DFT results

- W$_{2}$Ge$_{3}$ (space group I4/mmm): LDA volume 15 Å³ per atom
- SrCuP (space group P6$_{3}$/mmc): PW91 calculated band gap 0.0 eV
- Ba$_{3}$Fe$_{2}$O$_{6}$ (space group P$\bar{1}$): r2SCAN+U magnetic moment 0.0 μB per atom
- Sc$_{3}$NiCuSi (space group Amm2), no spin: r2SCAN density 4.54 g/cm³, cohesive energy 4.74 eV/atom, states at Fermi level 0.53 per eV per atom
- Ta3WC2 (space group P3m1): PBEsol elastic constant C33 531.2 GPa, elastic constant C44 142.5 GPa, Drude plasma energy (mean over directions) 4.605 eV, Drude plasma energy (in the basal plane) 4.443 eV, Drude plasma energy (along c) 4.912 eV, resistivity times mean free path, ρλ (mean over directions) 14.60 10⁻¹⁶ Ω m²
- NiCuAl$_{2}$ (space group P4/mmm): PET-OMat-S (machine-learned potential) lowest optical phonon at the zone centre (negative if imaginary) 145.2 cm⁻¹
- LuMgPb (space group I4/mmm): r2SCAN formation energy -0.4 eV per atom
- BaCrO4 (space group Pnma): r2SCAN+U calculated band gap 3.2 eV; vs observed: band gap 2.63 eV